compound  symmetry  system  theory  result
Zn3Mo2O9  P21/m  -  HSE  calculated E$_{g}$ 4.44 eV
Ca2ZnSi2O7  P-421m  (100) surface, ending in O over Ca  r²SCAN  calculated surface electronic gap 3.86 eV